First-principles data

* MoW3Se7Te (space group P3m1): GFN1-xTB (tight binding) B0 57 GPa
* Mn3Fe2W(PO4)6 (space group P1): r2SCAN+U shear modulus 34.7 GPa, Young's modulus E 93.2 GPa, Poisson's ratio 0.34, calculated density 3.80 g/cm³, bulk modulus 92.1 GPa, universal anisotropy index A^U 1.7
* Ba2Ag2Zn (space group C2/m): DFT-r2SCAN average Bader charge of Ba 1.15 e, average Bader charge of Ag -0.95 e, average Bader charge of Zn -0.40 e
* SrZrO3 (space group Cmcm): DFT-r2SCAN per cent change in a-axis length for a unit-cell volume change of 1 per cent 0.38, percentage b-axis strain at 1% volumetric strain 0.30, percent change in lattice parameter c per 1% change in volume 0.32
* NaBeVS3 (space group Cmcm): r2SCAN shifted to the HSE06 gap refractive index na at 589 nm 3.62, real part of the refractive index for E ∥ b at 589 nm 2.48, refractive index nc at 589 nm 2.53
* Sr4Al6CrO16 (space group I-4m2): r2SCAN shifted to the HSE06 gap photon energy at which the direct absorption coefficient reaches 1 μm⁻¹ 4.56 eV, computed absorption onset energy minus bandgap 0.49 eV, photon energy at which the direct absorption coefficient reaches 10 μm⁻¹ 4.73 eV, absorption coefficient at 589 nm from direct transitions 0.00 per μm, ideal solar cell efficiency for a 0.5 μm thick absorber with direct absorption only 0.0 %
* RbRhAs2O7 (space group P-1): DFT-r2SCAN computed minimum direct energy gap 1.81 eV
* LiNbO3-type MgSnO3, native oxygen interstitial: r2SCAN with HSE06 band edges emission FWHM at 300 K for electron capture in charge state +1 0.80 eV
* BaRuTeO6 (space group P312): DFT-r2SCAN rate of change of the band gap with pressure 1.1 meV/GPa, computed band gap volume deformation potential -0.10 eV, computed aV (lowest direct gap) 0.16 eV, d ln M/d ln V 0.07, bulk modulus 89.3 GPa
* Ag2AuIn (space group I-4m2): DFT-r2SCAN absorption cross section per unit volume of a small sphere in water from 400 to 700 nm 20 μm²/μm³, absorption cross section per unit volume of a small sphere in water from 700 to 1350 nm 2.1 μm²/μm³
* CdIn2SnO6 (space group R3), uniaxially strained by +3% along [1-100]: DFT (LDA) average volume per atom 12.7 A^3/atom
* Cs4Pa3USe12 (space group Im-3m): r2SCAN+rVV10 hull distance 1 meV per atom, E_coh per atom 4.71 eV per atom, calculated density 6.07 g/cm³, formation energy with SOC -1.611 eV per atom
* Ba2NiWO6 (space group Fm-3m), (110) facet, terminated by 2 O over Ba2NiWO2, from the bulk band edges: DFT-HSE06 E_vac − E_CBM 2.56 eV
* X1-Lu2SiO5, native oxygen interstitial, under the most favorable growth conditions for the defect: r2SCAN with HSE06 band edges (remark: further charges may be stable) formation energy in the 0 charge state with the Fermi level at the valence band maximum 2.66 eV, formation energy in the -1 charge state with the Fermi level at the valence band maximum 5.29 eV, formation energy in the -2 charge state with the Fermi level at the valence band maximum 7.60 eV
* Ba2PtP2 (space group C2/m): r2SCAN+rVV10 real part of the dielectric function at 633 nm 4.1, absorptive part ε2 of the complex permittivity for 633 nm light 7.9
* Ba2TeH2 (space group I4/mmm): PET-OMAD-S (machine-learned potential) (remark: without LO-TO splitting) highest-frequency Γ mode without LO–TO splitting 792 cm^-1